DFT results

AlPd$_{5}$Ge [P4/mmm, No. 123] | r2SCAN | B$_{0}$ 171 GPa
GaAs [P6$_{3}$/mmc, No. 194] | BLYP | mean density of states in a window of roughly ±0.2 eV centred on E$_{F}$ 0.564 states/eV per atom | Fermi velocity averaged over the Fermi surface 7.197 10⁵ m/s
La$_{3}$MgO [Pm-3m, No. 221], uniaxially strained by +2% along [001] | HSE06 | mean density of states in a window of roughly ±0.2 eV centred on E$_{F}$ 0.560 states/eV per atom
AlAuY [P-6m2, No. 187] | r2SCAN | dip position in the reflection spectrum 420 nm | R$_{min}$ at the reflectivity dip 30 %
Ga$_{2}$CoS$_{4}$ [I-42m, No. 121] | r2SCAN | Curie–Weiss temperature -57 K
ScLaSe$_{3}$ [Pnma, No. 62] | r2SCAN+rVV10 | effective mass of electrons 0.54 mₑ
Cr$_{2}$In$_{3}$Br$_{9}$ [P3m1, No. 156] | r2SCAN+U+rVV10 | formation energy -0.88 eV atom⁻¹
Al$_{5}$As$_{4}$Sb [I-4m2, No. 119] | PET-OMat-S (machine-learned potential) (remark: without LO-TO splitting) | top zone-centre optical mode 373 cm^-1
NbTlOBr$_{4}$ [C2, No. 5] | r2SCAN and r2SCAN+rVV10 | highest longitudinal-optic (LO) polar mode frequency 785 cm^-1
Pd$_{3}$Ag$_{3}$Te$_{8}$ [R-3m, No. 166] | r2SCAN+rVV10 | electronic DOS at the Fermi energy 0.69 per eV per atom
Hg5Se4Te [R3m], -1.5% biaxial strain in the (0001) plane | HSE06 | theoretical bandgap energy 0.00 eV
Ag$_{3}$NaBr$_{4}$ [I-42m, No. 121] | HSE06 | theoretical bandgap energy 2.96 eV
LiMnVP$_{2}$O$_{8}$F$_{2}$ [P1, No. 1] | r2SCAN+U shifted to the HSE06 gap | refractive index at 589 nm at 54° to the c axis 1.73 | index of refraction at 29° to the b-axis for a wavelength of 589 nm 1.85 | refractive index at 589 nm at 36° to the c axis 2.02
Sn$_{2}$Se$_{3}$ [P-3m1, No. 164] | r2SCAN+rVV10 | DOS at E$_{F}$ with SOC 0.32 per eV per atom
CdCu$_{4}$Ho(100) [F-43m, No. 216], top layer a half layer of Ho, then 2 Cu | r2SCAN | isotropic surface stress f (tensile positive) 1.1 N/m
LaAg4Si2 [Cmmm] | r2SCAN | theoretical bandgap energy 0.00 eV